## Yb4Os7Ge6 in Im-3m
r2SCAN results
shear modulus G: 95.8 GPa
tensile modulus: 244 GPa
Poisson's coefficient ν: 0.27
ρ: 14.4 g/cm3
bulk modulus (K): 178 GPa
A_U: 0.00